Computed values

compound	space group	method	result
MnSn2	I4/mcm	AM05	conventional cell volume (12 atoms) 223.8 Å³
fluorite-type cobalt disilicide	#225	DFT (LDA)	conventional cell volume 147.7 Å³; number of formula units Z 4; volume per atom 12.31 Å³
trigonal CaCu2S2 (calcium copper sulfide)	#164	SevenNet-0 (machine-learned potential)	volume of the conventional unit cell (Z = 1) 86.38 Å³
hexagonal Sc-Cu compound ScCu3	#194	MACE-MPA-0 (machine-learned potential)	unit cell volume 116.4 Å³; number of formula units Z 2; volume per atom 14.55 Å³